Computed values

Mn2Ru (Fd-3m) was studied in DFT (r2SCAN), where its absorption of a small sphere in water (400 to 700 nm) equals 9.4 μm²/μm³ and its absorption of a small sphere in water (700 to 1350 nm) equals 3.6 μm²/μm³.
Within DFT (r2SCAN), GaIr2PdSc4 (No. 166) is found to have a resistivity times mean free path along worst axis of 14.8 ×10⁻¹⁶ Ω m².
Within DFT (r2SCAN), MnPd14In (P4/mmm) is found to have a formation energy of -0.22 eV per atom.
Within DFT (r2SCAN), ordered Cu2Ga0.5Al0.5 (No. 12) is found to have a states at the Fermi level per eV per atom of its element (Cu 3d) of 0.067, a states at the Fermi level per eV per atom of its element (Ga 4s) of 0.060, a states at the Fermi level per eV per atom of its element (Ga 4p) of 0.28 and a states at the Fermi level per eV per atom of its element (Al 3p) of 0.28.
Within hybrid DFT (HSE06), InN3Sc2 (No. 119) is found to have a calculated smallest direct gap of 3.022 eV.
AsAu2Cs (No. 63) was studied in SCAN (remark: doubtful: it includes the strain energy of another functional's geometry), where its formation energy equals -0.51 eV per atom.
Ir2Y2Zr (No. 71) was studied in DFT (r2SCAN), where its field gradient Vzz (Y) equals 4.48 ×10²¹ V/m², its field gradient's asymmetry (Y) equals 0.85, its field gradient Vzz (Zr) equals 14.1 ×10²¹ V/m², its field gradient's asymmetry (Zr) equals 0.66, its quadrupole coupling size (Zr) equals 60.1 MHz and its highest NQR line (Zr) equals 16.8 MHz.
SrIn2O4 (Pnma) (start: r²SCAN) was studied in GW (G₀W₀@r²SCAN), where its calculated band gap equals 3.87 eV. As measured, SrIn2O4 (Pnma) has a band gap of 3.6 eV (tunnel structure).
a PbTixGe1−xO3 (x = 0.75)/BiAlxSc1−xO3 (x = 0.25) heterostructure grown on SrTiO3(001) was studied in a dielectric-dependent hybrid with spin–orbit coupling, where its hole barrier from the first layer into the second equals -0.035 eV, its calculated first layer's gap equals 2.540 eV and its calculated second layer's gap equals 3.411 eV.
a cubic CuBr (110)/monoclinic Cu2GeSe3 (010) heterostructure was studied in r²SCAN+rVV10 with HSE06 band edges, where its valence offset (film less substrate) equals -0.596 eV and its conduction offset (film less substrate) equals 1.11 eV.
BaCe2CoS5 (No. 140) (temperature: 300 K) was studied in DFT (r2SCAN), where its lattice thermal conductivity (a) equals 1.1 W/(m K), its lattice thermal conductivity (b) equals 1.1 W/(m K) and its lattice thermal conductivity (c) equals 1.1 W/(m K).
AuC2Hf4 (No. 63) was studied in DFT (r2SCAN), where its width of hyperbolic range equals 0.00 eV and its mean interband ε2 from 800 to 2500 nm equals 29.
Within r²SCAN+rVV10, B9C30Cu8I16Li8N9 (No. 3) is found to have a density of 3.83 g/cm³, an energy above competing phases of 54 meV/atom and a cohesive energy of 5.58 eV/atom.
Within DFT (r2SCAN), Ti2Au8Zn (C2/m) is found to have a plasma frequency of 3.38 eV, a rms Fermi velocity of 4.17 ×10⁵ m/s, a resistivity times mean free path of 19.2 ×10⁻¹⁶ Ω m², a lowest plasma frequency of 2.87 eV, a highest plasma frequency of 4.01 eV and a resistivity times mean free path along best axis of 14.2 ×10⁻¹⁶ Ω m².
Mo3Nb4V2 (No. 164) was studied in DFT (r2SCAN), where its resistivity from phonons at 300 K (in the basal plane) equals 16.01 μΩ cm, its resistivity from phonons at 300 K (along c) equals 18.67 μΩ cm, its electron-phonon coupling constant λ equals 0.575 and its electrons' mean free path at 300 K equals 4.697 nm.
tantalum nickel sulfide (Ta2NiS5) (No. 63) was studied in DFT (PBE), where its formation energy equals -0.95 eV per atom.